Computed values

DFT-PBEsol predicts that a neutral vacancy on the vanadium sublattice (v_V) in perovskite potassium vanadium trifluoride (Pm-3m) (40-atom cell, from the pure elements) (remark: not the ground state) has a formation energy E_f of -1.95 eV.
DFT (LDA) predicts that Ni7PtB4 (Cmm2) has a density of states N(E) averaged over approximately E_F ± 0.4 eV of 0.641 states/eV per atom.
PET-OMat-S (machine-learned potential) gives V4Ta3Hf (P4/mmm) a G_VRH of 31.51 GPa, a modulus of elasticity (Hill average) of 88.48 GPa, a c11 of 193.2 GPa, a c12 of 138.6 GPa, a c13 of 128.5 GPa and a c33 of 207.1 GPa.
DFT-r2SCAN gives PtIrZr4 (P4/mcc) a DOS at E_F with SOC of 1.11 per eV per atom and a binding energy per atom relative to free atoms (SOC included) of 6.42 eV/atom.
DFT-r2SCAN gives Co2EuSi2 (I4/mmm) a Eu 5d PDOS at E_F (states/eV/Eu atom) of 0.35, a Eu 4f PDOS at E_F (states/eV/Eu atom) of 1.53, a Co 3d PDOS at E_F (states/eV/Co atom) of 0.47 and a Si 3p PDOS at E_F (states/eV/Si atom) of 0.19.
DFT-r2SCAN gives NdAu2In4 (Pnma) a bare intraband plasma frequency ħω_p of 3.23 eV, a minimum unscreened ħω_p over polarizations of 2.50 eV, a lowest plasmon energy ħω_pl of 11.75 eV, a −ε_1/ε_2 at 633 nm of 0.05, a fraction of incident sunlight absorbed by an opaque specimen of 36 % and a VLT (10 nm film) of 13 %.
r2SCAN + SOC gives electrons in cadmium silicon phosphide (CdSiP2) (I-42d) a peak relaxation-time-normalized power factor at 300 K of 8.4 ×10¹⁰ W/(m K² s), a peak relaxation-time-normalized power factor at 600 K of 27 ×10¹⁰ W/(m K² s) and a peak relaxation-time-normalized power factor at 900 K of 52 ×10¹⁰ W/(m K² s).
DFT-r2SCAN predicts that HgAu2Ba2H6 (C2/m) has a H 1s PDOS per atom integrated over occupied states of 1.4 and a normalized first moment of the occupied H 1s projected density of states about the VBM of -3.47 eV.
r2SCAN+U gives Rb2PbPuBr8 (P2/m) a spin splitting between the valence band edges of 0.00 eV and an onset of opposite-spin states above the bottom of the conduction band of 1.26 eV.
r2SCAN+U gives TiMnBa2O6 (R-3m) (at 600 K) a cubic force at classical thermal amplitudes (% of harmonic) of 20, a percentage contribution of four-phonon processes to the scattering of heat-carrying phonons of 10 and a percentage of κ_lat carried by phonon coherences of 24.
DFT-r2SCAN predicts that the 189Os Mössbauer spectrum of OsBaKO4 (I4mm) has an Os IS (vs. 189Ir source) of 0.27 mm/s.
DFT-r2SCAN gives Sn4Pt4Sr3 (I-43m) an average partial charge on strontium by Bader partitioning of 1.43 e, an average partial charge on platinum by Bader partitioning of -1.50 e and an average partial charge on tin by Bader partitioning of 0.43 e.
DFT-HSE06 gives Lu2O4 (C2/m) a calculated electronic band gap of 5.93 eV.
DFT-r2SCAN predicts that MgGe2SnSe4 (Cmmm) has a unit-cell parameter a of 8.087 angstrom, a cell length b of 11.41 angstrom, a lattice parameter c of 4.025 angstrom, a crystallographic density D_x of 5.404 g/cc, an average nearest-neighbor distance of 2.799 angstrom and a mean interatomic distance between germanium and its 6 nearest neighbouring atoms of 2.855 angstrom.
DFT-r2SCAN predicts that ErPt2Si (Pnma) has an imaginary part of the dielectric constant due to interband transitions at 0.5 eV of 33, an imaginary part of the dielectric constant due to interband transitions at 0.75 eV of 27, an imaginary part of the dielectric constant due to interband transitions at 1 eV of 20, an imaginary part of the dielectric constant due to interband transitions at 1.25 eV of 22, an imaginary part of the dielectric constant due to interband transitions at 1.5 eV of 20 and an imaginary part of the dielectric constant due to interband transitions at 2 eV of 21.
DFT-r2SCAN gives a (111) slab of Cu2PbO2 (C2/c) a surface formation energy of 0.48 J m⁻².
RPA@PBEsol predicts that NiIr3 (R-3m) (remark: doubtful: it includes the strain energy of another functional's geometry) has a formation energy from the elements of 0.02 eV/atom.
r2SCAN+rVV10 predicts that BaO(110) with a Cu(111) overlayer (remark: this method failed a lab check: a work of adhesion's change between two substrates) has an interfacial work of separation of 1.05 J m⁻², an effective work of adhesion min(W_sep, 2γ_metal) of 1.05 J m⁻² and an equilibrium wetting angle θ_eq of 116 degrees.
GW (G₀W₀@PBE) gives Zn3MgSTe3 (Amm2) (-1% uniaxial strain along [100]) a calculated electronic band gap of 1.33 eV.
DFT-r2SCAN gives Al2Zn2Ag (R-3m) a density of states at the Fermi level of 0.22 per eV per atom.
r2SCAN+rVV10 gives tungsten oxytetrachloride (WOCl4) (I4) (at 300 K) a phonon thermal conductivity in the a direction inside one 100 nm grain of 0.64 W/mK, an intragrain lattice thermal conductivity along b for a grain size of 100 nm of 0.64 W/mK and an intragrain lattice thermal conductivity along c for a grain size of 100 nm of 3.8 W/mK.
r2SCAN+rVV10 gives an I41/amd YSi2(001)/P212121 BaGeO3(001) stack, lattice match 2 a minimum distance across the interface d_min of 1.93 angstrom and an interface dipole potential of 2.54 eV.
DFT-r2SCAN gives ScRbAs2O7 (P21/c) a crystallographic density D_x of 3.69 g/cc.
DFT-r2SCAN gives Bi2Se2S (P-3m1) a net magnetization of 0.00 μ_B/atom.
DFT-PBEsol gives Li on the Ta site (LiTa) in Co2Ta (Fd-3m) (1 in 8) a density of states N(E) averaged over approximately E_F ± 0.4 eV of 1.359 states/eV per atom, a DOS spin polarization near E_F of -13.70 % and a highest spin magnetic moment among all atomic sites of 0.397 μ_B.
r2SCAN with HSE06 band edges gives the O self-interstitial (O_i) in scheelite strontium tungstate (I41/a) a transition level ε(+2/+1) measured from the VBM of 0.05 eV, a transition level ε(+2/+1) measured down from the CBM of 6.00 eV, a transition level ε(+1/0) measured from the VBM of 1.07 eV, a transition level ε(+1/0) measured down from the CBM of 4.97 eV, a transition level ε(0/-1) measured from the VBM of 3.00 eV and a transition level ε(0/-1) measured down from the CBM of 3.05 eV.
r2SCAN+rVV10 gives Pu2Tl3KSe6 (C2/m) an average partial charge on potassium by Bader partitioning of 0.79 e, an average partial charge on thallium by Bader partitioning of 0.57 e, an average partial charge on plutonium by Bader partitioning of 1.78 e and an average partial charge on selenium by Bader partitioning of -1.01 e.
DFT-HSE06 gives a vacancy of O next to a vacancy of Zr in HfZrO4 (Pc) (an ordered alloy) (remark: v_Zr can rearrange into a lower defect) an E_bind for E_F = E_v + E_g/2 (positive if bound) of 3.00 eV.
DFT-r2SCAN gives AgNiLa2 (P21/m) a (ρλ)_max (worst transport axis) of 24.9 ×10⁻¹⁶ Ω m².
DFT-r2SCAN predicts that Zn2CaGe2 (I4/mmm) has a Ca 3d PDOS at E_F (states/eV/Ca atom) of 0.20, a Zn 3d PDOS at E_F (states/eV/Zn atom) of 0.009, a Ge 4s PDOS at E_F (states/eV/Ge atom) of 0.051 and a Ge 4p PDOS at E_F (states/eV/Ge atom) of 0.20.
DFT-r2SCAN predicts that a (101) slab of Cr2CaP2 (I4/mmm) (outermost layer P, subsurface Cr) has a surface formation energy of 1.16 J m⁻².
DFT-r2SCAN predicts that ScHf3Cu2 (P4mm) has a (ρλ)_max (worst transport axis) of 26.8 ×10⁻¹⁶ Ω m² and a spin polarisation of the current of -4 %.